Computed values

vdW-DF3-opt2 run on Sr2ZrTaO6 (Fm-3m) finished: unit cell volume = 548.4 Å³, number of atoms in the cell = 40
PET-OMAD-S (machine-learned potential) run on wolframite-type MgWO4 (P2/c) finished: unit-cell volume (Z = 2) = 131.6 Å³
GGA-PBEsol run on MoW4Nb (C2/m) finished: conventional cell volume = 190.5 Å³, number of atoms in the cell = 12
r2SCAN meta-GGA run on Al3P2As (P3m1) finished: unit-cell volume (6 atoms) = 128.1 Å³